Computed values

crystal; symmetry; case; theory; plasma energy of the conductivity under 0.5 eV by DMFT [eV]
Cs5Co9ZnAs10; No. 82; double counting: fixed, bands: r2scan, kelvin: 600, wavelength: 5000; r²SCAN+DMFT at 600 K with no U on the anions and a fixed double counting, paramagnetic, from the conductivity under 0.5 eV; 3.00